DFT results

| Compound | Symmetry | Functional | Remark | Result |
|---|---|---|---|---|
| Ba2Mn2OSe2F2 | I4/mmm | r²SCAN | - | rms vibrational amplitude of barium along a single axis at T = 0 K 0.038 Å; rms vibrational amplitude of manganese along a single axis at T = 0 K 0.051 Å; rms vibrational amplitude of oxygen along a single axis at T = 0 K 0.066 Å; rms vibrational amplitude of selenium along a single axis at T = 0 K 0.044 Å; rms vibrational amplitude of fluorine along a single axis at T = 0 K 0.065 Å |
| glassy S$_{19}$Sb$_{53}$Te$_{28}$ | - | r2SCAN+rVV10 | a learned potential made the glass; this method failed its lab check; its conductivities tend to be low | Allen–Feldman κ at 600 K 0.159 W m-1 K-1 |